First-principles data

Crystal & Symmetry & System & Functional & Result \\
\hline
YPd6Sn & P4/mmm & 119Sn Mössbauer spectrum & DFT-r2SCAN & tin isomer shift referenced to SnO$_2$ or CaSnO$_3$ 1.74 mm/s; quadrupole splitting (QS) at the Sn site 0.18 mm/s; EFG tensor eigenvalue V$_{zz}$ for Sn -2.16 ×10²¹ V/m²; electric field gradient asymmetry η at the tin nucleus 0.00 \\
Y$_2$Zn$_6$Sn$_3$ & P$\bar{6}$2m, No. 189 & Mössbauer signal from 119Sn nuclei & DFT-r2SCAN & tin isomer shift referenced to SnO$_2$ or CaSnO$_3$ 1.74 mm/s; quadrupole splitting (QS) at the Sn site -0.55 mm/s; EFG tensor eigenvalue V$_{zz}$ for Sn 6.56 ×10²¹ V/m²; electric field gradient asymmetry η at the tin nucleus 0.22 \\
Sr6Sn2Ge & P-62m & 119Sn Mössbauer spectrum & DFT-r2SCAN & tin isomer shift referenced to SnO$_2$ or CaSnO$_3$ 1.84 mm/s; quadrupole splitting (QS) at the Sn site -0.31 mm/s; EFG tensor eigenvalue V$_{zz}$ for Sn 3.72 ×10²¹ V/m²; electric field gradient asymmetry η at the tin nucleus 0.00 \\
Rb4Cd3SnBr12 & Im-3m & 119Sn Mössbauer spectrum & r2SCAN+rVV10 & tin isomer shift referenced to SnO$_2$ or CaSnO$_3$ 4.02 mm/s; quadrupole splitting (QS) at the Sn site 0.00 mm/s \\
ilmenite-type manganese metastannate & - & Mössbauer signal from 119Sn nuclei & DFT-r2SCAN & tin isomer shift referenced to SnO$_2$ or CaSnO$_3$ 0.26 mm/s; quadrupole splitting (QS) at the Sn site -0.36 mm/s; EFG tensor eigenvalue V$_{zz}$ for Sn 4.29 ×10²¹ V/m²; electric field gradient asymmetry η at the tin nucleus 0.00 \\
Ba$_3$In$_3$Sn & C2/m, No. 12 & Mössbauer signal from 119Sn nuclei & DFT-r2SCAN & tin isomer shift referenced to SnO$_2$ or CaSnO$_3$ 1.99 mm/s; quadrupole splitting (QS) at the Sn site -0.68 mm/s; EFG tensor eigenvalue V$_{zz}$ for Sn 8.10 ×10²¹ V/m²; electric field gradient asymmetry η at the tin nucleus 0.19 \\
Zr6SnBi & Amm2 & 119Sn Mössbauer spectrum & DFT-r2SCAN & tin isomer shift referenced to SnO$_2$ or CaSnO$_3$ 1.54 mm/s; quadrupole splitting (QS) at the Sn site -0.17 mm/s; EFG tensor eigenvalue V$_{zz}$ for Sn 2.03 ×10²¹ V/m²; electric field gradient asymmetry η at the tin nucleus 0.24 \\
Ba$_2$SnSe$_2$S$_2$ & P2$_1$/m, No. 11 & Mössbauer signal from 119Sn nuclei & r2SCAN+rVV10 & tin isomer shift referenced to SnO$_2$ or CaSnO$_3$ 1.34 mm/s; quadrupole splitting (QS) at the Sn site 0.17 mm/s; EFG tensor eigenvalue V$_{zz}$ for Sn -1.98 ×10²¹ V/m²; electric field gradient asymmetry η at the tin nucleus 0.38 \\
CaY$_2$SnC & P4/mmm, No. 123 & Mössbauer signal from 119Sn nuclei & DFT-r2SCAN & tin isomer shift referenced to SnO$_2$ or CaSnO$_3$ 1.68 mm/s; quadrupole splitting (QS) at the Sn site -0.40 mm/s; EFG tensor eigenvalue V$_{zz}$ for Sn 4.88 ×10²¹ V/m²; electric field gradient asymmetry η at the tin nucleus 0.00 \\
SrSnS$_2$ & Pmn2$_1$, No. 31 & Mössbauer signal from 119Sn nuclei & r2SCAN+rVV10 & tin isomer shift referenced to SnO$_2$ or CaSnO$_3$ 3.77 mm/s; quadrupole splitting (QS) at the Sn site -0.58 mm/s; EFG tensor eigenvalue V$_{zz}$ for Sn 6.78 ×10²¹ V/m²; electric field gradient asymmetry η at the tin nucleus 0.43 \\
BaAuSn & Imm2 & 119Sn Mössbauer spectrum & DFT-r2SCAN & tin isomer shift referenced to SnO$_2$ or CaSnO$_3$ 2.05 mm/s; quadrupole splitting (QS) at the Sn site -0.90 mm/s; EFG tensor eigenvalue V$_{zz}$ for Sn 10.9 ×10²¹ V/m²; electric field gradient asymmetry η at the tin nucleus 0.07 \\
CaLaRh4Sn2 & P-6m2 & 119Sn Mössbauer spectrum & DFT-r2SCAN & tin isomer shift referenced to SnO$_2$ or CaSnO$_3$ 1.65 mm/s; quadrupole splitting (QS) at the Sn site -1.34 mm/s; EFG tensor eigenvalue V$_{zz}$ for Sn 16.1 ×10²¹ V/m²; electric field gradient asymmetry η at the tin nucleus 0.00 \\